DFT results

We ran PBEsol on MgNiN [P4/mmm] (remark: doubtful: the average over energy may be far from the value at the Fermi level itself, and can even change the other way) and found that its density of states within about 0.2 eV of the Fermi level is 0.653 states/eV per atom.

We ran HISS on Ba$_2$Rh$_2$Zn [R$\bar{3}$m] (remark: doubtful) and found that its density of states within about 0.2 eV of the Fermi level is 0.413 states/eV per atom.

We ran r2SCAN on NiAl$_5$ [C2/m] and found that its density of states within about 0.2 eV of the Fermi level is 0.371 states/eV per atom, its shear modulus (Hill average) is 51.71 GPa, its Young's modulus (Hill average) is 134.8 GPa, its Poisson's ratio (Hill average) is 0.303, its longitudinal speed of sound in a polycrystal is 7.033 km/s and its transverse speed of sound in a polycrystal is 3.737 km/s.

When Ti6CrSb2 [Amm2] (at 6 GPa) is calculated with r2SCAN (remark: doubtful: the average over energy may be far from the value at the Fermi level itself, and can even change the other way), the density of states within about 0.2 eV of the Fermi level is 0.985 states/eV per atom.

We ran r2SCAN on FeRhPd2 [P4/mmm] (on the lattice of FeRhNi2) and found that its density of states within about 0.2 eV of the Fermi level is 0.589 states/eV per atom, its mean Fermi velocity is 4.763 10⁵ m/s, its spin polarisation near the Fermi level is 1.57 %, its shear modulus (Hill average) is 161.6 GPa, its Young's modulus (Hill average) is 433.5 GPa and its elastic constant C11 is 576.4 GPa.

When MnAg$_2$AuS$_4$ [I$\bar{4}$2m] (-0.5% biaxial strain in the (001) plane) is calculated with r2SCAN, the density of states within about 0.2 eV of the Fermi level is 0.490 states/eV per atom, the spin polarisation near the Fermi level is 52.54 %, the largest spin moment on one atom is 3.056 μB, the energy relative to the unstrained cell is 0.091 meV/atom and the mean in-plane stress, positive in tension is -0.166 GPa.

We ran HSE06 on AgGaSe$_2$ [P3m1] and found that its density of states within about 0.2 eV of the Fermi level is 0.088 states/eV per atom.

We ran PBEsol on B2Al2NP3 [P3m1] (+1% uniaxial strain along [11-20]) and found that its density of states within about 0.2 eV of the Fermi level is 0.127 states/eV per atom, its energy relative to the unstrained cell is 0.784 meV/atom and its uniaxial stress, positive in tension is 1.839 GPa.

We ran AM05 on IrNi [Pmmn] and found that its density of states within about 0.2 eV of the Fermi level is 1.214 states/eV per atom, its mean Fermi velocity is 2.878 10⁵ m/s, its shear modulus (Hill average) is 148.1 GPa, its Young's modulus (Hill average) is 382.9 GPa, its Poisson's ratio (Hill average) is 0.292 and its longitudinal speed of sound in a polycrystal is 5.458 km/s.

We ran AM05 on TiMnAs [P$\bar{6}$2m] (spins parallel) (remark: doubtful: the average over energy may be far from the value at the Fermi level itself, and can even change the other way) and found that its density of states within about 0.2 eV of the Fermi level is 0.742 states/eV per atom.

When Sc$_2$AgCu$_2$ [I4/mmm] is calculated with HSE06, the density of states within about 0.2 eV of the Fermi level is 0.376 states/eV per atom.

We ran HSE06 on CaMgAgY [F$\bar{4}$3m] (+1.2% uniaxial strain along [110]) and found that its density of states within about 0.2 eV of the Fermi level is 0.635 states/eV per atom, its mean Fermi velocity is 5.515 10⁵ m/s, its energy relative to the unstrained cell is 0.643 meV/atom and its uniaxial stress, positive in tension is 0.658 GPa.

We ran PBEsol on CaZnGe [P63/mmc] and found that its density of states within about 0.2 eV of the Fermi level is 0.206 states/eV per atom.

We ran r2SCAN on Ni$_3$Si$_4$ [C2/m] (+2.4% biaxial strain in the (010) plane, other dimensions held) and found that its density of states within about 0.2 eV of the Fermi level is 0.323 states/eV per atom, its energy relative to the unstrained cell is 16.82 meV/atom and its mean in-plane stress, positive in tension is 8.571 GPa.

When C40 TiSi$_2$ (-2% biaxial strain in the (10-10) plane) is calculated with MS-B86bl, the density of states within about 0.2 eV of the Fermi level is 0.376 states/eV per atom.

When Ti$_3$C [Immm] is calculated with BLYP, the density of states within about 0.2 eV of the Fermi level is 1.001 states/eV per atom and the mean Fermi velocity is 2.138 10⁵ m/s.

We ran SOGGA11 on TaRh$_2$B$_4$ [Immm] and found that its density of states within about 0.2 eV of the Fermi level is 0.229 states/eV per atom.

When ordered In$_{0.5}$Al$_{1.5}$SeTe$_2$ [Imm2] is calculated with HSE06, the density of states within about 0.2 eV of the Fermi level is 0.326 states/eV per atom.

We ran r2SCAN on Ni$_7$AlGe$_2$ [I4/mmm] (+1.5% biaxial strain in the (001) plane, other dimensions held) and found that its density of states within about 0.2 eV of the Fermi level is 0.433 states/eV per atom, its energy relative to the unstrained cell is 6.071 meV/atom and its mean in-plane stress, positive in tension is 5.210 GPa.

We ran HSE06 on the (10$\bar{1}$0) ScAu$_5$ surface [P$\bar{6}$2m] (4.3 Å film) (remark: doubtful) and found that its density of states within about 0.2 eV of the Fermi level is 0.481 states/eV per atom.

We ran r2SCAN on CdZrNi$_2$ [P4/mmm] and found that its density of states within about 0.2 eV of the Fermi level is 0.660 states/eV per atom, its mean Fermi velocity is 4.188 10⁵ m/s, its Drude plasma energy (mean over directions) is 4.919 eV, its Drude plasma energy (in the basal plane) is 4.914 eV, its Drude plasma energy (along c) is 4.930 eV and its resistivity times mean free path, ρλ (mean over directions) is 10.07 10⁻¹⁶ Ω m².

When ZrCuAg$_2$ [I$\bar{4}$m2] (on the lattice of ZrAuAg2) is calculated with PBEsol, the density of states within about 0.2 eV of the Fermi level is 0.711 states/eV per atom, the mean Fermi velocity is 3.886 10⁵ m/s, the Drude plasma energy (mean over directions) is 4.289 eV, the Drude plasma energy (in the basal plane) is 4.627 eV, the Drude plasma energy (along c) is 3.515 eV and the resistivity times mean free path, ρλ (mean over directions) is 12.06 10⁻¹⁶ Ω m².

When RhAgIr$_6$ [P4/mmm] is calculated with PBEsol, the density of states within about 0.2 eV of the Fermi level is 1.242 states/eV per atom, the shear modulus (Hill average) is 162.8 GPa, the Young's modulus (Hill average) is 419.2 GPa, the elastic constant C11 is 512.1 GPa, the elastic constant C12 is 235.6 GPa and the elastic constant C13 is 244.0 GPa.

When NiAgCu3 [Imm2] (-1.5% biaxial strain in the (001) plane) is calculated with r²SCAN+rVV10, the density of states within about 0.2 eV of the Fermi level is 0.431 states/eV per atom.